Calculated properties

Task: estimate the HSE06 result for ordered Cd$_{0.5}$Zn$_{0.5}$Se$_{0.5}$Te$_{0.5}$ (#156) (-1.5% biaxial strain in the (0001) plane).
Answer: lattice constant a 4.266 Å, cell parameter along the c axis 14.43 Å, mass per unit volume 5.614 g/cm³, avg. NN distance r$_{NN}$ 2.584 Å, shortest center-to-vertex distance in the Se coordination polyhedron 2.466 Å and maximum distance from Se to its first-shell neighbors 2.641 Å

Task: estimate the r²SCAN+rVV10 result for BaSr$_2$Ni (#63).
Answer: plasma frequency ω$_p$ 1.76 eV, RMS Fermi velocity 3.11 ×10⁵ m/s, product of resistivity and mean free path 52.7 ×10⁻¹⁶ Ω m², lowest Drude plasma frequency 1.68 eV, maximum plasma frequency 1.91 eV and figure of merit ρλ along the optimal transport axis 48.0 ×10⁻¹⁶ Ω m²

Task: estimate the r²SCAN+rVV10 result for C5H4ClN3O2 (Pnma).
Answer: electric field gradient V$_{zz}$ at Cl 34.1 ×10²¹ V/m², η$_Q$(Cl) 0.16, Cl quadrupolar coupling constant C$_Q$ (absolute value) 67.4 MHz and highest pure quadrupole resonance frequency of chlorine 33.9 MHz

Q: What does r²SCAN+U+rVV10 shifted to the HSE06 gap give for CsMnRuCl6 (P312)?
A: The computed absorption onset energy minus bandgap is 0.03 eV, the photon energy at which the direct absorption coefficient reaches 10 μm⁻¹ is 2.18 eV, the direct optical absorption coefficient α at λ = 589 nm is 1.5 per μm and the ideal solar cell efficiency for a 0.5 μm thick absorber with direct absorption only is 11.3 %.